Computed values

r2SCAN+rVV10 gives Cs2CaZrO4 (P2/c) a total magnetic moment per atom of 0.00 μB per atom.

r2SCAN+U predicts that Ca4NiO5 (Immm) has a V/N of 12.8 Å³ per atom.

r2SCAN+U gives Ni5O4(AsO4)2 (C2) a paramagnetic Curie temperature θp of 39 K.

r2SCAN+U predicts that MgFe2O2(BO3) (Pbam) has a K0 of 173 GPa.

r2SCAN+rVV10 predicts that C22H16N2O (P1) has a bandgap pressure coefficient αP of -90.5 meV/GPa, a calculated derivative of the band gap with respect to ln V of 1.11 eV, a calculated volume deformation potential of the minimum direct band gap of 1.10 eV and a bulk modulus of elasticity of 12.2 GPa.

r2SCAN+rVV10 gives the cubic LaPd3(100)/cubic SrS(100) interface (remark: this method failed a lab check: work of separation) a work per unit area to separate the interface into two free surfaces of 1.28 J/m^2.

GGA-PBEsol predicts that Cu3InRh2O6 (C2/m) (remark: doubtful) has a directional harmonic mean hole mass ⟨1/mh*⟩⁻¹ of 2.070 m0.

r²SCAN predicts that Y2CrNiSi4 (Pmmn) has a K0 of 114 GPa.

r²SCAN gives YSc2SiC (P4/mmm) an electric field gradient (EFG) Vzz at silicon nuclei of 1.90 ×10²¹ V/m², a silicon electric field gradient (EFG) asymmetry parameter of 0.00, an electric field gradient (EFG) Vzz at carbon nuclei of 0.19 ×10²¹ V/m² and a carbon electric field gradient (EFG) asymmetry parameter of 0.00.

r²SCAN predicts that Na3CuO2 (Ibam) has a magnitude of the O quadrupole coupling constant of 3.65 MHz and a position of the highest-frequency peak in the oxygen NQR spectrum of 1.09 MHz.

HLE17 gives Y3Co2Ga (P4/mmm) (biaxially strained by -0.75% in the (001) plane) an average DOS within approximately ±0.2 eV of the Fermi level of 0.526 states/eV per atom, a spin polarisation in the vicinity of the Fermi level of -5.86 % and a largest on-site spin moment of 1.511 μB.

r²SCAN gives Hf4MnRu3 (P4/mmm) a magnetization of 0.022 T and a DOS spin polarization at EF of -45 %.

r²SCAN predicts that ZnGaON (Pmc2_1) has an rms vibrational amplitude of zinc along a single axis at T = 0 K of 0.041 Å, an rms vibrational amplitude of gallium along a single axis at T = 0 K of 0.037 Å, an rms vibrational amplitude of oxygen along a single axis at T = 0 K of 0.052 Å and an rms vibrational amplitude of nitrogen along a single axis at T = 0 K of 0.050 Å.

r²SCAN predicts that La8PtIn2 (C2/m) has a width of the photon-energy range with hyperbolic dispersion of 0.00 eV and an avg. Im ε_inter for λ from 800 to 2500 nm of 46.

spin-polarised G₀W₀@r2SCAN (with r2SCAN+U's spin-orbit coupling added) gives NiV2Te2O10 (P-1) (start: r²SCAN) a G0W0 quasiparticle band gap including spin-orbit coupling (r2SCAN starting point) of 2.99 eV, a conduction band edge spin splitting (r2SCAN+G0W0 with SOC) of 0.00 eV and an onset of unoccupied d states measured from the conduction band bottom (G0W0+SOC, r2SCAN starting point) of 0.00 eV.

HSE predicts that Sn2SeS3 (Cm) has an electronic dielectric constant of 6.95, a refractive index of 2.64, an optical birefringence of 0.499, an optical reflectivity at photon energies below Eg of 0.203 and an electronic part of the polarisability (αel) of 22.8 Å³ per formula unit.

r²SCAN predicts that YZr2Ru (Immm) has a plasma energy of 3.97 eV, a Fermi-surface rms average of vF of 4.54 ×10⁵ m/s, a product of resistivity and mean free path of 15.1 ×10⁻¹⁶ Ω m², a lowest plasma frequency ωp of 3.81 eV, an ωp,max of 4.18 eV and a ρλ product along the best axis of 13.8 ×10⁻¹⁶ Ω m².

r2SCAN with spin–orbit coupling gives electron transport in MoSBr (F-43m) (remark: The undoped crystal's own electrons and holes change the coefficient by 10 μV/K or more up to 10¹⁸ per cm³ at 900 K, and the second set's often at heavier doping and lower temperature too. Those values hang on the gap, and on giving electrons and holes the same relaxation time. r2SCAN usually makes a gap too narrow. HSE06 gives these bands a gap of 1.72 eV) a (S²σ/τ)_max at T = 300 K of 10 ×10¹⁰ W/(m K² s), a (S²σ/τ)_max at T = 600 K of 25 ×10¹⁰ W/(m K² s) and a (S²σ/τ)_max at T = 900 K of 35 ×10¹⁰ W/(m K² s).

r²SCAN gives a (001) slab of Ag23CuS8Br8 (Cm) an E_surf of 0.22 J/m^2.

r²SCAN gives ScPdNi4 (F-43m) (uniaxially strained by -3% along [110]) a minimum optical phonon frequency ω_min at the Γ point (imaginary modes negative) of 122.7 cm^-1.

r²SCAN predicts that AgGaAl2 (P4/mmm) has an electric field gradient (EFG) Vzz at silver nuclei of -1.09 ×10²¹ V/m², a silver electric field gradient (EFG) asymmetry parameter of 0.00, an electric field gradient (EFG) Vzz at gallium nuclei of -1.51 ×10²¹ V/m², a gallium electric field gradient (EFG) asymmetry parameter of 0.00, a magnitude of the Ga quadrupole coupling constant of 6.23 MHz and a position of the highest-frequency peak in the gallium NQR spectrum of 3.12 MHz.

r²SCAN gives MoSb2S (C2/m) a calculated fundamental gap including spin–orbit effects of 0.00 eV.

r²SCAN gives HgBe4I10 (I-4) a theoretical density of 3.25 g cm⁻³, a ΔE vs. competing phases of 11 meV per atom and an atomisation energy per atom of 2.48 eV atom⁻¹.

r2SCAN+rVV10 shifted to the HSE06 gap predicts that C14H14N2S3 (P-1) has a calculated excess of the optical onset over the energy gap of 0.06 eV, a photon energy at which the direct absorption coefficient reaches 10 μm⁻¹ of 2.95 eV, a 589 nm absorption coefficient due to k-conserving transitions of 0.00 per μm and a theoretical maximum power conversion efficiency of a 0.5 μm thick solar cell from direct absorption of 5.5 %.

r²SCAN predicts that YMg3Zn8 (R3m) has a modulus of rigidity of 41.2 GPa, an E-modulus of 104 GPa, a transverse contraction ratio of 0.27, a theoretical density of 5.62 g cm⁻³, a bulk modulus of elasticity of 74.5 GPa and a universal anisotropy index A^U of 0.26.

r2SCAN+rVV10 gives V2Te9 (C2/c) a vibrational free energy at 50 K of 21 meV per atom, a vibrational free energy at 100 K of 13 meV per atom, a vibrational free energy at 200 K of -16 meV per atom, a vibrational free energy at 298 K of -56 meV per atom, a vibrational free energy at 600 K of -224 meV per atom and a vibrational free energy at 1000 K of -506 meV per atom.

r²SCAN gives a neutral silver antisite on the zinc site (Ag_Zn) (site 1 of 2) in Pt12AgZn3 (P4/mmm) (32 atoms per supercell) an average outward relaxation of the first-neighbor shell around the defect of 0.032 Å and a largest atomic shift in the host crystal of 0.050 Å.

r2SCAN+rVV10 predicts that Tl4LaY3Te8 (R-3m) has an average Bader charge of Tl of 0.50 e, an average Bader charge of La of 1.71 e, an average Bader charge of Y of 1.86 e and an average Bader charge of Te of -1.16 e.

r2SCAN+U predicts that CuGaF5 (Immm) has a heat of formation of -2.42 eV atom⁻¹.

r2SCAN with spin–orbit coupling gives CdSnAsP (Cc) (remark: The undoped crystal's own electrons and holes change the coefficient by 10 μV/K or more up to 10¹⁸ per cm³ at 600 K and up to 10¹⁹ at 900 K, and the second set's often at heavier doping and lower temperature too. Those values, of which some even have their sign reversed, hang on the gap, and on giving electrons and holes the same relaxation time. r2SCAN usually makes a gap too narrow. HSE06 gives these bands a gap of 0.74 eV) an intrinsic carrier concentration at 300 K of 7.7e+14 cm⁻³, an intrinsic carrier concentration at 600 K of 1.2e+17 cm⁻³ and an intrinsic carrier concentration at 900 K of 9.8e+17 cm⁻³.

r²SCAN gives alpha-germanium nitride a cell length a of 8.215 Å, a c-axis lattice parameter of 5.940 Å, a theoretical density of 5.242 g cm⁻³, an avg. NN distance rNN of 1.832 Å, a minimum first-shell coordination distance d_min of Ge of 1.824 Å and a maximum first-shell Ge–neighbour separation r_max of 1.849 Å. Measurements on Ge3N4 (P31c) find a = 8.202, c = 5.941 Å (α) and a density of 5.25 g/cm³ (α).

r²SCAN gives Ba2MgZn4Al3 (P-4m2) a per-atom electron population of the occupied Ba(5p) states of 6.0, an occupied Ba 5p band centre relative to EF of -13.35 eV, a per-atom electron population of the occupied Zn(3d) states of 10, an occupied Zn 3d band centre relative to EF of -7.29 eV, a per-atom electron population of the occupied Al(3p) states of 3.3 and an occupied Al 3p band centre relative to EF of -1.94 eV.